Compound & Space group & Case & Method & Remark & Result \\
\hline
PbN3Cl & P21/m & - & r²SCAN & doubtful & hole mass (harmonic mean over directions) 0.845 m_e \\
rock salt NaBr & - & +2% axial strain along [110] at fixed cross-section & GGA-PBEsol & - & hole mass (harmonic mean over directions) 1.059 m_e; energy relative to the unstrained cell 0.577 meV/atom; uniaxial stress, positive in tension 0.702 GPa \\
Sc2SSeTe & P21/m & - & LDA & - & hole mass (harmonic mean over directions) 0.326 m_e \\
K4Au2PBi & Amm2 & +2% axial strain along [100] at fixed cross-section & LAK & doubtful & hole mass (harmonic mean over directions) 1.251 m_e \\
KHCl2 & R-3m & - & AM05 & doubtful & hole mass (harmonic mean over directions) 2.146 m_e \\
Ga2SeS & Pm & 2D sheet, 2 layers thick & r2SCAN+rVV10 & - & hole mass (harmonic mean over directions) 3.524 m_e \\
C6H2Cl2O4 & P21/c & (001) plane strained biaxially by +2% & r²SCAN & - & hole mass (harmonic mean over directions) 3.301 m_e \\
CdHfN2 & R-3m & - & LDA & doubtful & hole mass (harmonic mean over directions) 0.585 m_e \\
Si2SeS3 & P21 & - & r2SCAN+D3(BJ) & - & hole mass (harmonic mean over directions) 1.978 m_e; highest zone-centre vibration of the computed cell 598.5 cm⁻¹; energy of mixing from SiS2 and SiSe2 in the P21/c structure 5.071 meV/atom \\
K2PdZnCdCl8 & Cm & - & rev-vdW-DF2 & doubtful & hole mass (harmonic mean over directions) 3.685 m_e \\
ScHSSe & Cmc21 & - & r2SCAN+rVV10 & - & hole mass (harmonic mean over directions) 0.511 m_e \\
LaRuBiO6 & P312 & - & r2SCAN+rVV10 & doubtful & hole mass (harmonic mean over directions) 1.735 m_e \\
Ga4B3As7 & R3m & - & MS1 & - & hole mass (harmonic mean over directions) 0.175 m_e \\
MgHfSe3 & R-3 & - & r²SCAN & - & hole mass (harmonic mean over directions) 0.421 m_e \\
Zn2HgS2Te & I-4m2 & at 6 GPa & AM05 & - & hole mass (harmonic mean over directions) 0.200 m_e \\
BaSr2MgP2O & I4mm & - & GGA-PBEsol & doubtful & hole mass (harmonic mean over directions) 0.443 m_e \\